orthorhombic Cu3AsSe2S2 (No. 42) was studied in r²SCAN, where its vibrational entropy at 50 K equals 36.0 J/(mol K), its vibrational entropy at 100 K equals 100.8 J/(mol K), its vibrational entropy at 200 K equals 206.4 J/(mol K), its vibrational entropy at 298 K equals 279.2 J/(mol K), its vibrational entropy at 600 K equals 413.6 J/(mol K) and its vibrational entropy at 1000 K equals 514.4 J/(mol K).
Within r²SCAN, Zr9Mo4Fe (P63/mmc) is found to have a vibrational entropy at 50 K of 48 J/(mol K), a vibrational entropy at 100 K of 168 J/(mol K), a vibrational entropy at 200 K of 364 J/(mol K), a vibrational entropy at 298 K of 494 J/(mol K), a vibrational entropy at 600 K of 732 J/(mol K) and a vibrational entropy at 1000 K of 909 J/(mol K).